Simulation summary

- InGeSe (No. 166): r²SCAN+rVV10 1D u_rms(In) at 298 K 0.115 Å, 1D u_rms(Ge) at 298 K 0.103 Å, 1D u_rms(Se) at 298 K 0.112 Å
- Cu3MgFe2O8 (No. 166): r²SCAN+U 1D u_rms(Cu) at 298 K 0.065 Å, 1D u_rms(Mg) at 298 K 0.072 Å, 1D u_rms(Fe) at 298 K 0.067 Å, 1D u_rms(O) at 298 K 0.080 Å
- Ca2ZrO4 (No. 55): DFT (r2SCAN) 1D u_rms(Ca) at 298 K 0.074 Å, 1D u_rms(Zr) at 298 K 0.062 Å, 1D u_rms(O) at 298 K 0.076 Å
- thallium tetrathiophosphate (No. 62): r²SCAN+rVV10 1D u_rms(Tl) at 298 K 0.184 Å, 1D u_rms(P) at 298 K 0.135 Å, 1D u_rms(S) at 298 K 0.159 Å
- U4CoGa12 (No. 229): DFT (r2SCAN) 1D u_rms(U) at 298 K 0.064 Å, 1D u_rms(Co) at 298 K 0.082 Å, 1D u_rms(Ga) at 298 K 0.084 Å
- CaCuGe2O6 (P21/c): DFT (r2SCAN) 1D u_rms(Ca) at 298 K 0.088 Å, 1D u_rms(Cu) at 298 K 0.079 Å, 1D u_rms(Ge) at 298 K 0.068 Å, 1D u_rms(O) at 298 K 0.088 Å
- Sr2MnSbO6 (No. 87): r²SCAN+U 1D u_rms(Sr) at 298 K 0.081 Å, 1D u_rms(Mn) at 298 K 0.061 Å, 1D u_rms(Sb) at 298 K 0.052 Å, 1D u_rms(O) at 298 K 0.089 Å
- VCoB3 (No. 63): DFT (r2SCAN) 1D u_rms(V) at 298 K 0.047 Å, 1D u_rms(Co) at 298 K 0.052 Å, 1D u_rms(B) at 298 K 0.058 Å
- NiSi2P3 (No. 44): DFT (r2SCAN) 1D u_rms(Ni) at 298 K 0.082 Å, 1D u_rms(Si) at 298 K 0.077 Å, 1D u_rms(P) at 298 K 0.077 Å
- BaAuAs (No. 194): r²SCAN+rVV10 1D u_rms(Ba) at 298 K 0.097 Å, 1D u_rms(Au) at 298 K 0.103 Å, 1D u_rms(As) at 298 K 0.098 Å
- Ba2CuWO6 (No. 139): DFT (r2SCAN) 1D u_rms(Ba) at 298 K 0.081 Å, 1D u_rms(Cu) at 298 K 0.075 Å, 1D u_rms(W) at 298 K 0.058 Å, 1D u_rms(O) at 298 K 0.089 Å
- CuMnTeO6 (No. 102): r²SCAN+U 1D u_rms(Cu) at 298 K 0.063 Å, 1D u_rms(Mn) at 298 K 0.058 Å, 1D u_rms(Te) at 298 K 0.053 Å, 1D u_rms(O) at 298 K 0.077 Å
- Ti5GaSb2 (No. 140): DFT (r2SCAN) 1D u_rms(Ti) at 298 K 0.074 Å, 1D u_rms(Ga) at 298 K 0.072 Å, 1D u_rms(Sb) at 298 K 0.072 Å
- Zn3Mn9O16 (P-4m2): r²SCAN+U 1D u_rms(Zn) at 298 K 0.076 Å, 1D u_rms(Mn) at 298 K 0.068 Å, 1D u_rms(O) at 298 K 0.076 Å
- Li2BaMnV2O8 (P-3): r²SCAN+U 1D u_rms(Li) at 298 K 0.110 Å, 1D u_rms(Ba) at 298 K 0.091 Å, 1D u_rms(Mn) at 298 K 0.080 Å, 1D u_rms(V) at 298 K 0.072 Å, 1D u_rms(O) at 298 K 0.097 Å
- PrRhO3 (No. 62): DFT (r2SCAN) 1D u_rms(Pr) at 298 K 0.069 Å, 1D u_rms(Rh) at 298 K 0.056 Å, 1D u_rms(O) at 298 K 0.079 Å